DFT results

According to DFT (r2SCAN), LaPdSn3 (space group I4mm) has a bare intraband plasma frequency ħω_p of 4.14 eV, a smallest eigenvalue of the unscreened plasma frequency tensor of 2.43 eV, a lowest plasmon frequency of 12.60 eV, a plasmonic quality factor −ε1/ε2 at 633 nm of 0.13, a solar absorptivity of the opaque material of 38 % and a visible transmittance T_vis at a film thickness of 10 nm of 18 %.